Q: What does DFT (r2SCAN) give for In2Te in P-3m1, no. 164?
A: The unit cell volume is 93.45 Å³ and the number of formula units Z is 1.

Task: estimate the r²SCAN+rVV10 result for WMoS4 in R3m.
Answer: unit cell volume (hexagonal axes, 18 atoms) 325.4 Å³